{"formula": "MnPt₆Sb", "sg": "P4/mmm, No. 123", "xc": "r²SCAN", "electrons per atom (filled shells, Sb 5p)": 3.0, "band centre from the Fermi level (filled shells, Sb 5p) [eV]": -5.83}
{"formula": "MnPt2Te6", "sg": "C2/m", "xc": "r2SCAN+rVV10", "electrons per atom (filled shells, Mn 3d)": 5.5, "band centre from the Fermi level (filled shells, Mn 3d) [eV]": -3.53, "electrons per atom (filled shells, Pt 5d)": 8.8, "band centre from the Fermi level (filled shells, Pt 5d) [eV]": -4.24, "electrons per atom (filled shells, Te 5s)": 1.9, "band centre from the Fermi level (filled shells, Te 5s) [eV]": -11.62}
{"formula": "Mg₂Rh₂In", "sg": "Immm, No. 71", "xc": "r²SCAN", "electrons per atom (filled shells, Rh 4d)": 8.7, "band centre from the Fermi level (filled shells, Rh 4d) [eV]": -1.99, "electrons per atom (filled shells, In 5s)": 1.3, "band centre from the Fermi level (filled shells, In 5s) [eV]": -6.01, "electrons per atom (filled shells, In 5p)": 2.5, "band centre from the Fermi level (filled shells, In 5p) [eV]": -3.17}
{"formula": "Ca2Ni3B6", "sg": "Cmmm", "xc": "r²SCAN", "electrons per atom (filled shells, Ni 3d)": 8.7, "band centre from the Fermi level (filled shells, Ni 3d) [eV]": -2.30, "electrons per atom (filled shells, B 2p)": 2.7, "band centre from the Fermi level (filled shells, B 2p) [eV]": -3.73}
{"formula": "Hg₃SnTe₂F₆", "sg": "C2/m, No. 12", "xc": "r2SCAN+rVV10", "electrons per atom (filled shells, Te 5s)": 1.9, "band centre from the valence band top (filled shells, Te 5s) [eV]": -10.16, "electrons per atom (filled shells, Te 5p)": 4.4, "band centre from the valence band top (filled shells, Te 5p) [eV]": -1.40, "electrons per atom (filled shells, F 2p)": 5.7, "band centre from the valence band top (filled shells, F 2p) [eV]": -2.99}
{"formula": "Gd2MgRhO6", "sg": "P21/c", "xc": "r²SCAN", "electrons per atom (filled shells, O 2p)": 5.0, "band centre from the Fermi level (filled shells, O 2p) [eV]": -3.26}
{"formula": "C5H10BrN3O", "sg": "P-1", "xc": "r2SCAN+rVV10", "electrons per atom (filled shells, C 2p)": 2.4, "band centre from the valence band top (filled shells, C 2p) [eV]": -5.36, "electrons per atom (filled shells, H 1s)": 0.5, "band centre from the valence band top (filled shells, H 1s) [eV]": -7.17, "electrons per atom (filled shells, O 2p)": 5.0, "band centre from the valence band top (filled shells, O 2p) [eV]": -4.73}
{"formula": "Cu₉Au₂Ge", "sg": "P4/mmm, No. 123", "xc": "r²SCAN", "electrons per atom (filled shells, Cu 3d)": 9.8, "band centre from the Fermi level (filled shells, Cu 3d) [eV]": -2.97, "electrons per atom (filled shells, Au 5d)": 9.7, "band centre from the Fermi level (filled shells, Au 5d) [eV]": -5.21, "electrons per atom (filled shells, Ge 4s)": 1.6, "band centre from the Fermi level (filled shells, Ge 4s) [eV]": -9.12}